## tetragonal TiNiPd$_{6}$ (P4/mmm, tetragonal)
r2SCAN results
Bader partial charge averaged over Ti sites: 1.61 e
Bader partial charge averaged over Ni sites: 0.40 e
Bader partial charge averaged over Pd sites: -0.33 e

## monoclinic SbTeSe$_{4}$ (P2/m, monoclinic)
r2SCAN+rVV10 results
bare intraband plasma frequency ħω_p: 2.63 eV
minimum unscreened plasma energy over polarizations: 2.45 eV
lowest volume plasmon energy E$_{p}$: 7.62 eV
interband absorption edge: 0.41 eV
solar absorptivity of the opaque material: 56 %
visible light transmittance of a 10 nm film: 19 %

## cubic Nb$_{15}$VMn$_{16}$ (Fm$\bar{3}$m, cubic)
r2SCAN results
formation energy: 0.03 eV/atom

## monoclinic C$_{11}$H$_{7}$N (P2$_{1}$, monoclinic)
r2SCAN+rVV10 results
splitting of the top two valence bands: 0.00 eV

## cubic Y$_{2}$Ni$_{2}$O$_{7}$ (Fd$\bar{3}$m, cubic)
r2SCAN+U and r2SCAN results
wavenumber of the most intense Raman band: 633 1/cm
Raman peak area percent (strongest line): 39
Raman efficiency (strongest line): 3900 ×10⁻⁹ per cm per sr
total Raman scattering efficiency S: 9900 ×10⁻⁹ per cm per sr
average electronic dielectric constant: 10.54

## orthorhombic AgC$_{4}$N$_{3}$ (Ima2, orthorhombic)
r2SCAN+D3(BJ) results
mean atomic volume: 14.9 Å3/atom

## V2In (I4/mmm)
r2SCAN results
g(E$_{F}$): 1.11 per eV per atom

## trigonal MgHfPt$_{2}$Al$_{2}$ (P$\bar{3}$m1, trigonal)
r2SCAN results
formation energy: -0.94 eV/atom

## orthorhombic AuZn$_{6}$Ga$_{2}$ (Immm, orthorhombic)
r2SCAN results
reflection dip wavelength λ$_{dip}$: 520 nm
dip reflectance: 65 %

## monoclinic MoNi$_{2}$Rh$_{2}$ (C2/m, monoclinic)
r2SCAN + spin-orbit coupling results
spin-only saturation magnetization μ₀M_s: 0.16 T

## Heusler Co2HfSn (Fm-3m)
r2SCAN results
CIE 1976 lightness: 76
a* coordinate in CIELAB color space: 2
CIE b*: 4
CIE 1976 a,b chroma: 4

## orthorhombic ordered Hg$_{0.25}$Zn$_{0.75}$Se (Pmn2$_{1}$, orthorhombic), Ge substituting for Se
r2SCAN+rVV10, against HSE06's band edges results
position of the defect's donor level below E$_{CBM}$: 0.52 eV
acceptor transition level relative to the valence band maximum: 1.17 eV
deepest defect level measured from the nearest band edge: 0.52 eV